Simulation summary

Na2SO4 (Pnma)
functional: HSE
calculated minimum direct band gap: 7.22 eV